Simulation summary

DFT-r2SCAN gives chalcopyrite Ga$_{0.5}$Al$_{0.5}$N a bulk-to-shear modulus ratio of 1.67, a longitudinal sound velocity of 8.77 km s⁻¹, a shear-wave speed c$_{s}$ of 5.06 km s⁻¹, a mean acoustic wave velocity of 5.62 km s⁻¹, a θ$_{Debye}$ of 754 K and a minimum lattice thermal conductivity κ$_{min}$ of 2.1 W m-1 K-1.
PBEsol+SOC gives TiAl3-type Ga$_{3}$Ta a resistivity ρ$_{a}$ at T = 300 K of 34 uOhm cm and a ρ$_{c}$(300 K) of 50 uOhm cm.
DFT-r2SCAN gives MgIr2Ga2 (space group P4/mbm) a plasma frequency of 4.98 eV, an rms electron group velocity at E$_{F}$ of 8.02 ×10⁵ m/s, a product of electrical resistivity ρ and carrier mean free path λ of 16.5 ×10⁻¹⁶ Ω m², a min. plasma freq. of 4.96 eV, a maximum plasma frequency of 5.04 eV and a ρ × λ (best axis) of 14.1 ×10⁻¹⁶ Ω m².
r2SCAN shifted to the HSE06 gap predicts that penkvilksite-1M (Na$_{2}$TiSi$_{4}$O$_{11}$·2H$_{2}$O) has a refractive index in the long-wavelength limit of 1.62, a high-frequency dielectric constant of 2.61, a refractive index at 589 nm of 1.64, a Δn (long-wavelength limit) of 0.015, a birefringence at a wavelength of 589 nm of 0.018 and an Abbe number of 41.
r2SCAN+rVV10 predicts that Rh$_{2}$Sr$_{6}$NI$_{3}$ (space group C2/m) has an EFG V$_{zz}$ (Rh) of -1.36 ×10²¹ V/m², an EFG asymmetry parameter η at the Rh site of 0.16, an EFG V$_{zz}$ (N) of 1.46 ×10²¹ V/m², an EFG asymmetry parameter η at the N site of 0.06, a magnitude of C$_{Q}$(N) of 0.723 MHz and a max. NQR freq. (N) of 0.554 MHz.
DFT-r2SCAN gives Ca$_{5}$Ge$_{2}$P (space group I4/mcm) a shear modulus μ of 32.9 GPa, a tensile modulus of 79.3 GPa, a transverse contraction ratio of 0.20, a density of 3.01 g/cm^3, a bulk modulus (K) of 43.9 GPa and an elastic anisotropy (universal index) of 0.29.
DFT-r2SCAN gives MgGe(PO4)2 (space group C2/m) (at 300 K) a median velocity of phonons carrying heat along the worst-conducting direction of 2.1 km s⁻¹ and a median relaxation time of heat-carrying phonons along the lowest-κ direction of 4.9 ps.
DFT-r2SCAN gives ordered Ba$_{0.5}$Ca$_{0.5}$PdAl$_{2}$ (space group Amm2) a magnitude of C$_{Q}$(Ca) of 3.03 MHz and a max. NQR freq. (Ca) of 0.597 MHz.
r2SCAN+rVV10 gives BeZnTe$_{2}$ (space group Cm) an average Zn Bader charge of 0.58 e, an average Be Bader charge of 1.55 e and an average Te Bader charge of -1.06 e.
r2SCAN+rVV10 predicts that La2YScSe6 (space group P21/c) has a frequency of the highest phonon mode of 277 1/cm, a highest longitudinal-optic mode frequency at the Brillouin zone centre of 277 1/cm, an average phonon frequency of 134 1/cm, a Debye temperature θ$_{D}$ from the average phonon frequency of 258 K, a largest gap in the phonon spectrum of 0 1/cm and a ZPE of 25.0 meV per atom.
r2SCAN+rVV10 shifted to the HSE06 gap gives Mg$_{4}$KAs$_{3}$ (space group R$\bar{3}$m) an ordinary index n$_{o}$ at 589 nm (E ⊥ c) of 2.93 and an index of refraction along c at a wavelength of 589 nm of 3.06.
DFT-r2SCAN gives Cu$_{2}$YO$_{4}$ (space group C2/c) (T/K = 300) a cubic-to-harmonic force ratio in percent at classical thermal displacements of 16, a percentage share of four-phonon interactions in the scattering of heat-conducting phonons of 3 and a coherence contribution to lattice thermal conductivity in percent of 2.
r2SCAN+rVV10 gives the (331) facet of SnCs$_{2}$I$_{6}$ double perovskite (terminated by 2 I (out of CsI$_{3}$), with CsI (out of CsI$_{3}$) and Sn beneath) a surface energy of 0.17 J m-2.
DFT-r2SCAN gives H migration by the interstitial mechanism in HfSiO4 (zircon-type, charge -1) (remark: this method missed its lab check) a migration energy barrier for 3D percolation of 0.45 eV.
PET-OMat-S (machine-learned potential) predicts that ordered Na$_{0.5}$Li$_{0.5}$AuPbTe$_{2}$ (space group P2) (-1% uniaxial strain parallel to [100]) has a lowest optical phonon frequency at Γ (imaginary shown as negative) of 24.07 1/cm.
r2SCAN+rVV10 predicts that PtCuSe$_{4}$ (space group C2/m) has a σ$_{abs}$/V for a small spherical nanoparticle in water at λ = 400–700 nm of 16 μm²/μm³ and a σ$_{abs}$/V for a small spherical nanoparticle in water at λ = 700–1350 nm of 3.9 μm²/μm³.